DFT results

formula, space group, theory, unit cell volume [Å³], number of atoms in the cell
CaAl2Si6O16, "P1, #1", r2SCAN meta-GGA, 352.0, 25